## NaMnTeO6 [P-31c]
r2SCAN results
formation energy: -1.42 eV/atom